SiC (P63/mmc)
functional: r2SCAN+D3(BJ)
volume of the unit cell (Z = 2): 64.71 Å³
volume per atom: 16.18 Å³

In6P3BiSb2 (Cm)
functional: DFT (PBEsol)
volume of the unit cell: 727.5 Å³
number of formula units Z: 2

PbSn2Br6 (C2/m)
functional: r2SCAN+rVV10
volume of the unit cell (18 atoms): 571.3 Å³

TlSbSeS (P2_1/m)
functional: vdW-DF3-opt2
volume of the unit cell (Z = 2): 221.1 Å³
volume per atom: 27.64 Å³